1. tetragonal In2N4ZnZr [I-4]: SevenNet-0+D3(BJ) (machine-learned potential) conventional cell volume 237.2 Å³, number of formula units Z 2
2. Au2HgSiS2Se2 [Fmm2]: r2SCAN conventional cell volume 761.7 Å³, number of formula units Z 4
3. monoclinic Co2FePd5 [Pm]: MACE-MPA-0 (machine-learned potential) conventional cell volume 112.9 Å³, number of formula units Z 1, volume per atom 14.11 Å³
4. MnFeH4 [P1]: r2SCAN conventional cell volume 124.2 Å³, number of formula units Z 3, volume per atom 6.900 Å³
5. monoclinic ordered Rb0.5K1.5TeBr4I2 [Pm]: PET-OMAD-S+D3(BJ) (machine-learned potential) conventional cell volume 601.6 Å³, number of atoms in the cell 18
6. rhombohedral AgPd4 [R-3m]: PET-OMat-S (machine-learned potential) conventional cell volume (hexagonal axes, 15 atoms) 236.1 Å³
7. tetragonal BaCd2Sb2 [I4/mmm]: r2SCAN+rVV10 conventional cell volume (Z = 2) 305.3 Å³, volume per atom 30.53 Å³
8. marshite (copper iodide): WC conventional cell volume 213.5 Å³, number of atoms in the cell 8, volume per atom 26.69 Å³
9. orthorhombic MoO2Cl2·H2O [Pmn21]: r2SCAN+rVV10 conventional cell volume (16 atoms) 239.8 Å³
10. cubic GeRu2Ta [Fm-3m]: MACE-MPA-0 (machine-learned potential) conventional cell volume (16 atoms) 233.7 Å³, volume per atom 14.60 Å³
11. tetragonal MgSe2Zn [P4/mmm]: r2SCAN conventional cell volume 78.59 Å³, number of formula units Z 1, volume per atom 19.65 Å³
12. Na2BaPb [F-43m]: BEEF-vdW conventional cell volume 581.1 Å³, number of atoms in the cell 16
13. trigonal C2GeNb [P3m1]: PBEsol conventional cell volume 206.4 Å³, number of atoms in the cell 16, volume per atom 12.90 Å³
14. O1-nickel dioxide: LDA conventional cell volume (Z = 1) 27.21 Å³, volume per atom 9.070 Å³
15. orthorhombic PdZnZr [Cmcm]: r2SCAN conventional cell volume 207.0 Å³, number of atoms in the cell 12, volume per atom 17.25 Å³
16. LiNd [Pm-3m]: r2SCAN conventional cell volume 56.78 Å³, number of atoms in the cell 2
17. orthorhombic BrF4NO2 [Pnma]: r2SCAN+rVV10 conventional cell volume 441.0 Å³, number of formula units Z 4
18. Mo2Ir [Fm-3m]: PET-OMat-S (machine-learned potential) conventional cell volume (Z = 4) 218.5 Å³
19. Hf6IrN4 [Cmcm]: r2SCAN conventional cell volume (44 atoms) 605.4 Å³
20. trigonal AuInS2 [P3m1]: PET-MAD-S 1.6 (machine-learned potential) conventional cell volume (4 atoms) 97.92 Å³, volume per atom 24.48 Å³
21. orthorhombic InNiRhY [Imm2]: SevenNet-l3i5 (machine-learned potential) conventional cell volume 145.2 Å³, number of formula units Z 2, volume per atom 18.15 Å³
22. tetragonal AgNi2Pb [P4/mmm]: EAM (force field) (remark: doubtful: it relaxed to a cell whose proportions differ from the given one's by over 8%) conventional cell volume (Z = 1) 69.52 Å³, volume per atom 17.38 Å³
23. monoclinic Li2Na2O4Ti [C2/m]: LDA conventional cell volume (Z = 2) 188.9 Å³, volume per atom 10.50 Å³
24. hexagonal trivanadium tetrasulfide [P63/m]: PBEsol conventional cell volume (14 atoms) 222.0 Å³
25. trigonal Cl6CsPbTl [P312]: r2SCAN+SOC conventional cell volume 342.4 Å³, number of atoms in the cell 9, volume per atom 38.05 Å³
26. tetragonal cerium dicarbide [I4/mmm]: HSEsol conventional cell volume 94.44 Å³, number of atoms in the cell 6, volume per atom 15.74 Å³
27. β-AsPd2: r2SCAN conventional cell volume (9 atoms) 140.8 Å³
28. monoclinic Co2Fe3Pt4 [C2/m]: r2SCAN conventional cell volume (18 atoms) 243.0 Å³, volume per atom 13.50 Å³
29. rock-salt LaAs [Fm-3m]: SevenNet-0 (machine-learned potential) conventional cell volume 236.0 Å³, number of atoms in the cell 8
30. Sn3Ge3Si2 [Fmm2]: PET-OMat-S (machine-learned potential) conventional cell volume (32 atoms) 875.3 Å³
31. cubic strontium fluoride: r2SCAN+D3(BJ) conventional cell volume (Z = 4) 191.2 Å³
32. GeSc2Te4 [I-4m2]: PBEsol conventional cell volume (14 atoms) 391.7 Å³